DFT results

With r2SCAN, we obtain for YAsO<sub>3</sub> (R3m) a m*<sub>DOS</sub> (electrons) of 1.9 m_e, an electron effective density of states (Nc) at 300 K of 6.6e+19 cm⁻³, an energy offset of the second conduction band from the first of 1.41 eV, a valence-band hole effective mass of 5.3 m_e, a valence-band density-of-states effective mass of 16 m_e and a valence band effective density of states N<sub>v</sub> at 300 K of 1.6e+21 cm⁻³.
With OFR2, we obtain for Ge<sub>3</sub>Sn<sub>4</sub> (P-3m1) a density of states N(E) averaged over approximately E<sub>F</sub> ± 0.2 eV of 0.504 states/eV per atom.
With r2SCAN, we obtain for Y3Cu4Si4 (Immm) a rate of change of the top mode's frequency with pressure of 4.5 cm-1/GPa, a Gruneisen parameter of the highest phonon mode of 1.27, a lowest Grüneisen parameter among modes from 50 cm-1 upward of 1.27 and an elastic bulk modulus of 114 GPa.
With HSE06, we obtain for TlCuAsO<sub>4</sub> (C2/c) an ε<sub>∞</sub> of 3.61, an index of refraction (n) of 1.90, a birefringence of 0.130, a reflectivity below the band gap of 0.096 and an electronic polarizability α<sub>e</sub> of 12.5 Å³ per formula unit.
With r2SCAN, we obtain for Sr<sub>2</sub>CuGaO<sub>3</sub>S (P4/nmm) (300 K) a median heat-carrier MFP of 6.2 nm, a median v<sub>g</sub> of heat-carrying phonons of 2.6 km s⁻¹ and a median τ of heat-carrying phonons of 3.0 ps.
Calculations on a complex of an aluminum-for-silicon substitution and a boron-for-silicon substitution (Al<sub>Si</sub>–B<sub>Si</sub>) in sinoite (disilicon dinitride oxide) with HSE06 yield an E<sub>b</sub> (Al<sub>Si</sub><sup>0</sup> + B<sub>Si</sub><sup>+</sup> → (Al<sub>Si</sub>-B<sub>Si</sub>)<sup>+</sup>, positive = bound) of 0.39 eV, an E<sub>b</sub> (Al<sub>Si</sub><sup>0</sup> + B<sub>Si</sub><sup>0</sup> → (Al<sub>Si</sub>-B<sub>Si</sub>)<sup>0</sup>, positive = bound) of 0.59 eV, an E<sub>b</sub> (Al<sub>Si</sub><sup>-</sup> + B<sub>Si</sub><sup>0</sup> → (Al<sub>Si</sub>-B<sub>Si</sub>)<sup>-</sup>, positive = bound) of 0.41 eV and an E<sub>b</sub> (Al<sub>Si</sub><sup>-</sup> + B<sub>Si</sub><sup>-</sup> → (Al<sub>Si</sub>-B<sub>Si</sub>)<sup>2-</sup>, positive = bound) of -0.64 eV.
Calculations on the Hg<sub>0.3125</sub>Mg<sub>0.6875</sub>Se<sub>0.1875</sub>Te<sub>0.8125</sub>–MgTe heterointerface (substrate: CdTe(110)) with HSE06 + SOC yield a conduction-band offset (MgTe minus Hg<sub>0.3125</sub>Mg<sub>0.6875</sub>Se<sub>0.1875</sub>Te<sub>0.8125</sub>) of 1.10 eV, a valence-band offset (Hg<sub>0.3125</sub>Mg<sub>0.6875</sub>Se<sub>0.1875</sub>Te<sub>0.8125</sub> minus MgTe) of 0.376 eV, a computed energy gap of Hg<sub>0.3125</sub>Mg<sub>0.6875</sub>Se<sub>0.1875</sub>Te<sub>0.8125</sub> of 1.41 eV and a computed energy gap of MgTe of 2.89 eV.
Calculations on cubic GaN (110) with an anti-Ruddlesden–Popper Ca<sub>4</sub>Bi<sub>2</sub>O (001) overlayer with r²SCAN+rVV10 with HSE06 band edges yield a valence-band offset (Ca<sub>4</sub>Bi<sub>2</sub>O minus GaN) of 2.69 eV and a conduction-band offset (Ca<sub>4</sub>Bi<sub>2</sub>O minus GaN) of 0.61 eV.
Calculations on C<sub>14</sub>H<sub>17</sub>NO (P-1) with r²SCAN+rVV10 yield an effective electron mass at 13° to the a direction of 4.7 m_e, a m<sub>e</sub>* at 8° from [1−1−1] of 6.7 m_e and a m<sub>e</sub>* at 9° from [01−1] of 13 m_e.
Calculations on V<sub>4</sub>O<sub>5</sub>F<sub>7</sub> (P1) with r²SCAN+U shifted to the HSE06 gap yield a computed excess of the optical onset over the energy gap of 0.20 eV, a photon energy hν at the 10 per micron onset of direct absorption of 3.10 eV, an optical absorption coefficient for vertical transitions at a wavelength of 589 nm of 0.00 per μm and an ideal PCE at 0.5 μm absorber thickness (direct transitions only) of 6.8 %.
Calculations on LaFCl<sub>2</sub> (R3m) with rev-vdW-DF2 yield a reciprocal of the direction-averaged inverse hole effective mass of 1.091 m_e.
With r²SCAN + SOC, we obtain for conduction electrons in MgMo<sub>3</sub>S<sub>4</sub> (P-1) (remark: The undoped crystal's own electrons and holes change the coefficient by 10 μV/K or more up to 10¹⁸ per cm³ at 900 K, and the second set's often at heavier doping and lower temperature too. Those values hang on the gap, and on giving electrons and holes the same relaxation time. r2SCAN usually makes a gap too narrow. HSE06 gives these bands a gap of 1.89 eV) a thermopower S with 1e+18 carriers/cm³ at 600 K of -704 uV/K, a thermopower S with 1e+19 carriers/cm³ at 600 K of -506 uV/K, a thermopower S with 1e+20 carriers/cm³ at 600 K of -309 uV/K and a thermopower S with 1e+21 carriers/cm³ at 600 K of -122 uV/K.